Ni4InGe (nickel indium germanide) (P-6m2, hexagonal) by PET-OMat-S (machine-learned potential) -> volume of the conventional unit cell 77.63 Å³, number of atoms in the cell 6
PbAsO3 (Fm-3m, cubic) by GGA-PBE -> volume of the conventional unit cell (40 atoms) 523.5 Å³